When an oxygen interstitial in CrVO4-type InPO$_4$ in Cmcm, no. 63 is calculated with r2SCAN with HSE06 band edges (remark: further charges may be stable), the transition level (0/2-) above E$_v$ is 3.22 eV and the transition level (0/2-) below E$_c$ is 1.24 eV. We ran HSE on an arsenic monovacancy in Ag$_2$VO$_2$(AsO$_4$) in P-1, no. 2 (remark: further charges may be stable) and found that its donor level (+/0) above E$_v$ is 0.22 eV, its donor level (+/0) below E$_c$ is 2.69 eV, its acceptor level (0/-) above E$_v$ is 1.21 eV, its acceptor level (0/-) below E$_c$ is 1.70 eV, its double acceptor level (-/2-) above E$_v$ is 1.40 eV and its double acceptor level (-/2-) below E$_c$ is 1.50 eV. We ran r2SCAN+rVV10 with HSE06 band edges on an antimony-on-selenium substitution in Nb$_2$Se$_9$ in P-1, no. 2 (Wyck. 2i, x/a = 0.08, y/b = 0.84, z/c = 0.17) (remark: further charges may be stable) and found that its acceptor level (0/-) above E$_v$ is 0.65 eV and its acceptor level (0/-) below E$_c$ is 0.83 eV. When a lead-on-bismuth substitution in Bi$_3$InSn$_2$Se$_8$ in C2/m, no. 12 (Wyck. 4i, x/a = 0.35, y/b = 0, z/c = 0.14) is calculated with HSE, the acceptor level (0/-) above E$_v$ is 0.00 eV and the acceptor level (0/-) below E$_c$ is 0.65 eV. We ran HSE on lithium in an interstitial position in ZrO$_2$ in Pca2$_1$, no. 29 (remark: further charges may be stable) and found that its donor level (+/0) above E$_v$ is 4.99 eV and its donor level (+/0) below E$_c$ is 0.51 eV. We ran HSE on an oxygen monovacancy in Pr$_2$MoB$_2$O$_9$ in P-1, no. 2 (Wyck. 2i, x/a = 0.36, y/b = 0.06, z/c = 0.38) (remark: further charges may be stable; 4f levels left out) and found that its double donor level (2+/+) above E$_v$ is 2.10 eV, its double donor level (2+/+) below E$_c$ is 2.64 eV, its donor level (+/0) above E$_v$ is 3.33 eV and its donor level (+/0) below E$_c$ is 1.40 eV. When a phosphorus monovacancy in ZnSnAsP in I2$_1$2$_1$2$_1$, no. 24 is calculated with DD-RSH-CAM, the donor level (+/0) above E$_v$ is 0.48 eV, the donor level (+/0) below E$_c$ is 0.73 eV, the acceptor level (0/-) above E$_v$ is 0.73 eV and the acceptor level (0/-) below E$_c$ is 0.48 eV. When a nitrogen-on-oxygen substitution in NaBa$_3$TaO$_6$ in R-3c, no. 167 is calculated with DD-RSH-CAM (remark: further charges may be stable), the acceptor level (0/-) above E$_v$ is 3.31 eV and the acceptor level (0/-) below E$_c$ is 3.03 eV.